Computed values

When DyZnPO (space group R$\bar{3}$m, No. 166) is calculated with HSE (remark: 4f levels left out), the computed minimum direct band gap is 2.03 eV.
When Mn2BO4 (space group Pnma) is calculated with r2SCANh, the computed minimum direct band gap is 2.01 eV, the density ρ is 4.48 g/cm3 and the energy relative to the most stable decomposition products is 18 meV/atom.
We ran HSE on CsRb$_{2}$K$_{3}$Cl$_{6}$ (space group C2/m, No. 12) and found that its computed minimum direct band gap is 6.38 eV and its computed band gap in the presence of spin-orbit coupling is 6.34 eV.
When NaPr$_{2}$RuO$_{6}$ (space group P2$_{1}$/c, No. 14) is calculated with HSE (remark: 4f levels left out), the computed minimum direct band gap is 2.86 eV and the computed band gap in the presence of spin-orbit coupling is 2.74 eV.